crystal, symmetry, functional, result
TiSn2O6, C222, DFT (PBEsol), cell volume 393.1 Å³; number of atoms in the cell 18; volume per atom 21.84 Å³
AcLuS3, Cmcm, DFT (PBEsol), unit cell volume 477.1 Å³; number of formula units Z 4
AgAl7, P-6m2, DFT (PBEsol), volume of the unit cell (8 atoms) 130.6 Å³; volume per atom 16.32 Å³
Ca3Ag2Zn2P4, P-3m1, DFT (r2SCAN), unit cell volume (11 atoms) 222.7 Å³